Simulation summary

When La4GaAl3 in #25 is calculated with r2SCAN meta-GGA, the Bader volume averaged over La sites is 28.0 Å^3, the Bader volume averaged over Ga sites is 33.0 Å^3 and the Bader volume averaged over Al sites is 30.0 Å^3. We ran r²SCAN+rVV10 on C8H14AgNO5S in #2 and found that its Bader volume averaged over Ag sites is 22.0 Å^3, its Bader volume averaged over C sites is 9.8 Å^3, its Bader volume averaged over O sites is 17.0 Å^3, its Bader volume averaged over N sites is 12.4 Å^3, its Bader volume averaged over H sites is 4.6 Å^3 and its Bader volume averaged over S sites is 5.1 Å^3. We ran r²SCAN+U on Rb3K2PuO6 in #12 and found that its Bader volume averaged over Rb sites is 25.8 Å^3, its Bader volume averaged over K sites is 19.3 Å^3, its Bader volume averaged over Pu sites is 13.3 Å^3 and its Bader volume averaged over O sites is 16.5 Å^3. We ran r2SCAN meta-GGA on Ni2In3 in P-3m1 and found that its Bader volume averaged over Ni sites is 14.6 Å^3 and its Bader volume averaged over In sites is 19.6 Å^3. We ran r2SCAN meta-GGA on LaCo2Al5 in #71 and found that its Bader volume averaged over La sites is 22.4 Å^3, its Bader volume averaged over Co sites is 29.5 Å^3 and its Bader volume averaged over Al sites is 10.8 Å^3. When Ac4Rh3 in #12 is calculated with r2SCAN meta-GGA, the Bader volume averaged over Ac sites is 31.8 Å^3 and the Bader volume averaged over Rh sites is 31.1 Å^3. We ran r2SCAN meta-GGA on UCoAl in #189 and found that its Bader volume averaged over U sites is 20.6 Å^3, its Bader volume averaged over Co sites is 19.8 Å^3 and its Bader volume averaged over Al sites is 10.0 Å^3. When TaNbNi4Ir2 in #38 is calculated with r2SCAN meta-GGA, the Bader volume averaged over Ta sites is 12.2 Å^3, the Bader volume averaged over Nb sites is 11.9 Å^3, the Bader volume averaged over Ni sites is 11.6 Å^3 and the Bader volume averaged over Ir sites is 17.2 Å^3. We ran r2SCAN meta-GGA on Mg5In in Cm and found that its Bader volume averaged over Mg sites is 18.2 Å^3 and its Bader volume averaged over In sites is 44.4 Å^3. When ScPd2Au2 in #12 is calculated with r2SCAN meta-GGA, the Bader volume averaged over Sc sites is 10.0 Å^3, the Bader volume averaged over Pd sites is 17.3 Å^3 and the Bader volume averaged over Au sites is 19.6 Å^3. We ran r²SCAN+U on CuSe2O5 in #14 and found that its Bader volume averaged over Cu sites is 9.9 Å^3, its Bader volume averaged over Se sites is 15.6 Å^3 and its Bader volume averaged over O sites is 14.2 Å^3. We ran r2SCAN meta-GGA on BaNi4Ga2 in #136 and found that its Bader volume averaged over Ba sites is 22.7 Å^3, its Bader volume averaged over Ni sites is 14.0 Å^3 and its Bader volume averaged over Ga sites is 15.8 Å^3. We ran r2SCAN meta-GGA on Pr2Rh3Ge5 in #72 and found that its Bader volume averaged over Pr sites is 19.8 Å^3, its Bader volume averaged over Rh sites is 19.5 Å^3 and its Bader volume averaged over Ge sites is 17.4 Å^3. When SrPdBi in #109 is calculated with r²SCAN+rVV10, the Bader volume averaged over Sr sites is 20.5 Å^3, the Bader volume averaged over Pd sites is 28.7 Å^3 and the Bader volume averaged over Bi sites is 35.9 Å^3. We ran r2SCAN meta-GGA on YAu3In in Pmmn and found that its Bader volume averaged over Y sites is 15.4 Å^3, its Bader volume averaged over Au sites is 23.4 Å^3 and its Bader volume averaged over In sites is 19.8 Å^3. We ran r2SCAN meta-GGA on La8In2Al in #12 and found that its Bader volume averaged over La sites is 30.8 Å^3, its Bader volume averaged over In sites is 40.5 Å^3 and its Bader volume averaged over Al sites is 36.9 Å^3. We ran r2SCAN meta-GGA on Sc12ZrAl3 in P4/mmm and found that its Bader volume averaged over Sc sites is 16.8 Å^3, its Bader volume averaged over Zr sites is 43.0 Å^3 and its Bader volume averaged over Al sites is 37.0 Å^3. When V2CrB2 in #127 is calculated with r2SCAN meta-GGA, the Bader volume averaged over V sites is 8.7 Å^3, the Bader volume averaged over Cr sites is 10.7 Å^3 and the Bader volume averaged over B sites is 9.6 Å^3. When Sr2AgZn4In3 in #115 is calculated with r2SCAN meta-GGA, the Bader volume averaged over Sr sites is 20.5 Å^3, the Bader volume averaged over Ag sites is 24.8 Å^3, the Bader volume averaged over Zn sites is 20.9 Å^3 and the Bader volume averaged over In sites is 27.9 Å^3. We ran r2SCAN meta-GGA on YPd2Au5 in #55 and found that its Bader volume averaged over Y sites is 13.0 Å^3, its Bader volume averaged over Pd sites is 17.0 Å^3 and its Bader volume averaged over Au sites is 19.1 Å^3. We ran r2SCAN meta-GGA on LaNi8Si3 in #15 and found that its Bader volume averaged over La sites is 18.5 Å^3, its Bader volume averaged over Ni sites is 11.8 Å^3 and its Bader volume averaged over Si sites is 12.1 Å^3. When MgWIr2 in #123 is calculated with r2SCAN meta-GGA, the Bader volume averaged over Mg sites is 5.0 Å^3, the Bader volume averaged over W sites is 12.6 Å^3 and the Bader volume averaged over Ir sites is 21.1 Å^3. When LiRa2AlS4 in #11 is calculated with r²SCAN+rVV10, the Bader volume averaged over Li sites is 3.7 Å^3, the Bader volume averaged over Ra sites is 30.2 Å^3, the Bader volume averaged over Al sites is 5.1 Å^3 and the Bader volume averaged over S sites is 34.6 Å^3. We ran r2SCAN meta-GGA on Ca6In5Ga in #65 and found that its Bader volume averaged over Ca sites is 15.5 Å^3, its Bader volume averaged over In sites is 40.3 Å^3 and its Bader volume averaged over Ga sites is 36.9 Å^3.